According to PBEsol, MgPbSSe (P3m1, #156) has a cell volume V of 120.1 Å³ and a number of formula units Z of 1.
At the PET-MAD-S 1.6 (machine-learned potential) level, K3RbCs2At6 (Cm, #8) shows a cell volume of 1332 Å³, a number of atoms in the cell of 24 and a volume per atom of 55.52 Å³.
According to PBEsol, ordered Ta0.75Nb0.25Mo (Im-3m, #229) has a cell volume V (16 atoms) of 260.8 Å³.
According to r²SCAN, Sn2Pt2Th (P4/nmm, #129) has a unit cell volume of 222.6 Å³ and a number of formula units Z of 2.
At the PBEsol level, Pt3Ru (Pmmm, #47) shows a unit cell volume (Z = 1) of 58.27 Å³.
According to r2SCAN+rVV10, IrBiO3 (Cc, #9) has a unit cell volume (160 atoms) of 2194 Å³.
At the PBEsol level, Ba2SrSeO6 (Fm-3m) shows a cell volume V of 581.0 Å³ and a number of formula units Z of 4.
According to r²SCAN, CuAgPtCo (Pmm2, #25) has a unit cell volume (4 atoms) of 56.28 Å³.
At the PBE level, ordered PbZr0.5Ti0.5O3 (P4mm, #99) shows a cell volume (10 atoms) of 143.3 Å³.
According to PBEsol, CuCoTa2 (P4/mmm, #123) has a volume of the conventional unit cell (Z = 1) of 55.91 Å³.
According to LDA, cubic Laves phase lanthanum dialuminide has a volume of the unit cell of 510.7 Å³ and a number of formula units Z of 8.
At the r²SCAN level, AuCu7Pd4 (P-3m1, #164) shows a unit cell volume of 158.2 Å³ and a number of formula units Z of 1.
At the r2SCAN+rVV10 level, Sr6IrPd (C2/m) shows a unit cell volume of 666.9 Å³ and a number of atoms in the cell of 16.
At the r2SCAN+rVV10 level, PdLi6I8 (Fm-3m, #225) shows a unit cell volume of 1660 Å³ and a number of formula units Z of 4.
At the r²SCAN level, YNi3P2 (P6/mmm) shows a cell volume V (Z = 1) of 80.82 Å³.
According to r²SCAN, Ga2Mo2C (P63/mmc, #194) has a conventional cell volume of 144.9 Å³, a number of atoms in the cell of 10 and a volume per atom of 14.49 Å³.
According to r²SCAN, RbSb (P212121) has a volume of the conventional unit cell (Z = 8) of 694.9 Å³.
At the PET-OMat-S (machine-learned potential) level, ZnFeOsTa (Imm2, #44) shows a unit cell volume (Z = 2) of 114.2 Å³ and a volume per atom of 14.27 Å³.
At the PBEsol level, Cu3Ti-type SnCu3 shows a cell volume of 110.9 Å³ and a number of formula units Z of 2.
At the PBEsol level, NbPF (Cmmm, #65) shows a volume of the unit cell (Z = 4) of 191.3 Å³.
According to r2SCAN+rVV10, C6H5O7PSSn2 (P-1, #2) has a conventional cell volume of 547.8 Å³ and a number of formula units Z of 2.
According to r2SCAN+rVV10, C18H54B2P2Si4 (P-1, #2) has a cell volume of 696.8 Å³ and a number of formula units Z of 1.
According to PBEsol, BaSrZr2O6 (Imm2) has a cell volume of 283.5 Å³, a number of atoms in the cell of 20 and a volume per atom of 14.17 Å³.
At the PET-MAD-S 1.6 (machine-learned potential) level, molybdenum(VI) sulfide (Imma, #74) shows a cell volume (16 atoms) of 304.5 Å³.